rhombohedral CsAsF6 (R-3, #148) was studied in DFT (r2SCAN), where its hole self-trapping energy equals 1.56 eV and its depth of the self-trapped hole's level equals 3.91 eV.
cubic double perovskite Ba2MgWO6 was studied in DFT (r2SCAN), where its hole self-trapping energy equals 0.47 eV and its depth of the self-trapped hole's level equals 1.61 eV.